DFT results

r²SCAN+rVV10 gives rock-salt TeY a ratio of the second-greatest to the greatest of the three principal plasma energies of 1, a share of sunlight that a flat surface absorbs of 41 %, a transmittance of daylight through a film 200 nm thick of 1 %, a plasmonic quality −ε1/ε2 at 555 nm of 0.25, a reflectance at 555 nm of 29 % and a contrast of the reflectance between polarisations at 555 nm of 0 points.

r²SCAN gives C4Ta5Ti (C2/m, No. 12) a ratio of the second-greatest to the greatest of the three principal plasma energies of 0.85, a share of sunlight that a flat surface absorbs of 47 %, a transmittance of daylight through a film 200 nm thick of 0.00 %, a plasmonic quality −ε1/ε2 at 555 nm of 0.00, a reflectance at 555 nm of 49 % and a contrast of the reflectance between polarisations at 555 nm of 3 points.

r²SCAN gives As4NaRh6 (P-6m2, No. 187) a ratio of the second-greatest to the greatest of the three principal plasma energies of 1, a share of sunlight that a flat surface absorbs of 46 %, a transmittance of daylight through a film 10 nm thick of 23 %, a plasmonic quality −ε1/ε2 at 633 nm of 0.00, a reflectance at 633 nm of 51 % and a contrast of the reflectance between polarisations at 633 nm of 3 points.

r²SCAN predicts that C4Hf4Zr (I4/m, No. 87) has a ratio of the second-greatest to the greatest of the three principal plasma energies of 1, a share of sunlight that a flat surface absorbs of 52 %, a transmittance of daylight through a film 10 nm thick of 28 %, a plasmonic quality −ε1/ε2 at 633 nm of 0.00, a reflectance at 633 nm of 49 % and a contrast of the reflectance between polarisations at 633 nm of 14 points.